Co3Ge (Pm-3m) by DFT (r2SCAN) (remark: doubtful: the cells may be in different spin or electronic states, so their differences needn't come from the stated change) → volume of the unit cell 46.41 Å³, number of atoms in the cell 4
Sn5Ge2Si3 (Imm2) by DFT-LDA → volume of the unit cell 541.1 Å³, number of formula units Z 2